## CSi11 (C222)
DFT (r2SCAN) results
conventional cell volume (Z = 2): 341.4 Å³
volume per atom: 14.23 Å³

## ordered HgS0.8Se0.2 (Cm, no. 8)
Stillinger-Weber (force field) results
conventional cell volume (20 atoms): 513.9 Å³

## ε-bismuth oxide
DFT (r2SCAN) results
conventional cell volume (20 atoms): 361.7 Å³

## Ag2F3 (R-3c, no. 167)
DFT (PBEsol) results
cell volume (hexagonal axes): 450.8 Å³
number of formula units Z: 6

## TaMoIr3Co3 (Amm2, no. 38)
DFT (PBEsol) results
unit cell volume (Z = 2): 209.4 Å³
volume per atom: 13.09 Å³

## full-Heusler Fe2TaAl (Fm-3m, no. 225)
DFT (r2SCAN) results
cell volume V: 201.8 Å³
number of atoms in the cell: 16

## Th3P4-type zirconium(IV) nitride
revPBE+D3 results
cell volume V: 300.4 Å³
number of atoms in the cell: 28
volume per atom: 10.73 Å³

## Cu2HgSiO4 (Pmn2_1, no. 31)
SevenNet-l3i5 (machine-learned potential) results
cell volume V (16 atoms): 201.6 Å³
volume per atom: 12.60 Å³